{"compound": "VCr2C2", "space_group": "Cmc21", "method": "r2SCAN", "unit cell volume [Å³]": 184.8, "number of formula units Z": 4}
{"compound": "Cl5 Rb1 Zr1", "space_group": "No. 15", "method": "r2SCAN+rVV10", "unit cell volume [Å³]": 808.6, "number of atoms in the cell": 28}
{"compound": "C4 Ge2 Si5 Sn1", "space_group": "No. 156", "method": "PBEsol", "unit cell volume [Å³]": 169.0, "number of formula units Z": 1}
{"compound": "As3 B2 In1", "space_group": "No. 44", "method": "r2SCAN", "unit cell volume [Å³]": 212.3, "number of formula units Z": 2}
{"compound": "Ca1 La1 N3", "space_group": "No. 63", "method": "r2SCAN", "unit cell volume (Z = 4) [Å³]": 310.4}
{"compound": "Ba1 Pd1 Sn1", "space_group": "No. 194", "method": "HSEsol+SOC", "unit cell volume (6 atoms) [Å³]": 177.4, "volume per atom [Å³]": 29.57}
{"compound": "N2 Ti4 Zn1", "space_group": "No. 63", "method": "r2SCAN", "unit cell volume [Å³]": 343.3, "number of atoms in the cell": 28, "volume per atom [Å³]": 12.26}
{"compound": "Cl2 Cs1 F7", "space_group": "No. 12", "method": "HSE06", "unit cell volume [Å³]": 480.8, "number of atoms in the cell": 20}
{"compound": "Cd6 Zn1", "space_group": "No. 148", "method": "SevenNet-l3i5 (machine-learned potential)", "unit cell volume (hexagonal axes) [Å³]": 465.1, "number of atoms in the cell": 21}
{"compound": "As4 W3", "space_group": "No. 139", "method": "r2SCAN", "unit cell volume [Å³]": 226.3, "number of atoms in the cell": 14, "volume per atom [Å³]": 16.17}
{"compound": "In2 S4 Te1", "space_group": "No. 87", "method": "PET-OMat-S (machine-learned potential)", "unit cell volume (Z = 2) [Å³]": 395.2, "volume per atom [Å³]": 28.23}
{"compound": "F6 O4 S3", "space_group": "No. 1", "method": "r2SCAN", "unit cell volume [Å³]": 200.5, "number of atoms in the cell": 13}